Calculated properties

1. tetragonal Fr3BeCl5 (I4/mcm, tetragonal): r²SCAN+rVV10 mean Bader basin volume (Fr) 42.1 Å³, mean Bader basin volume (Be) 1.8 Å³, mean Bader basin volume (Cl) 34.4 Å³
2. rhombohedral samarium oxyfluoride (R-3m, rhombohedral): r2SCAN meta-GGA mean Bader basin volume (Sm) 15.0 Å³, mean Bader basin volume (O) 14.6 Å³, mean Bader basin volume (F) 13.0 Å³
3. tetragonal Y2Ga9Sn (P4/mmm, tetragonal): r2SCAN meta-GGA mean Bader basin volume (Y) 15.4 Å³, mean Bader basin volume (Ga) 20.3 Å³, mean Bader basin volume (Sn) 22.8 Å³
4. C7H5BF2O3 (P21/c): r²SCAN+rVV10 mean Bader basin volume (C) 9.7 Å³, mean Bader basin volume (H) 4.2 Å³, mean Bader basin volume (B) 2.0 Å³, mean Bader basin volume (O) 17.7 Å³, mean Bader basin volume (F) 14.4 Å³
5. orthorhombic MoCrP2 (Imm2, orthorhombic): r2SCAN meta-GGA mean Bader basin volume (Mo) 13.8 Å³, mean Bader basin volume (Cr) 9.8 Å³, mean Bader basin volume (P) 15.8 Å³
6. monoclinic NH4N2SO2F5 (P21/m, monoclinic): r²SCAN+rVV10 mean Bader basin volume (N) 11.1 Å³, mean Bader basin volume (H) 2.5 Å³, mean Bader basin volume (S) 3.5 Å³, mean Bader basin volume (O) 13.9 Å³, mean Bader basin volume (F) 13.9 Å³
7. triclinic C17H18N2OS (P-1, triclinic): r²SCAN+rVV10 mean Bader basin volume (C) 9.9 Å³, mean Bader basin volume (H) 6.4 Å³, mean Bader basin volume (O) 17.5 Å³, mean Bader basin volume (N) 13.6 Å³, mean Bader basin volume (S) 32.4 Å³
8. Sc2IrPt3Si4 (P-4m2): r2SCAN meta-GGA mean Bader basin volume (Sc) 11.3 Å³, mean Bader basin volume (Ir) 21.1 Å³, mean Bader basin volume (Pt) 24.6 Å³, mean Bader basin volume (Si) 10.7 Å³
9. orthorhombic BaMgSnAs2 (Cmc21, orthorhombic): r²SCAN+rVV10 mean Bader basin volume (Ba) 29.1 Å³, mean Bader basin volume (Mg) 7.0 Å³, mean Bader basin volume (Sn) 34.6 Å³, mean Bader basin volume (As) 39.5 Å³
10. monoclinic HfZrTiNiPd3As4 (Pm, monoclinic): r2SCAN meta-GGA mean Bader basin volume (Hf) 13.6 Å³, mean Bader basin volume (Zr) 13.8 Å³, mean Bader basin volume (Ti) 10.5 Å³, mean Bader basin volume (Ni) 13.3 Å³, mean Bader basin volume (Pd) 18.1 Å³, mean Bader basin volume (As) 20.5 Å³
11. orthorhombic Lu3Co (Pnma, orthorhombic): r2SCAN meta-GGA mean Bader basin volume (Lu) 21.3 Å³, mean Bader basin volume (Co) 28.8 Å³
12. orthorhombic Sr2PdZn3 (Pmm2, orthorhombic): r2SCAN meta-GGA mean Bader basin volume (Sr) 20.5 Å³, mean Bader basin volume (Pd) 30.2 Å³, mean Bader basin volume (Zn) 25.5 Å³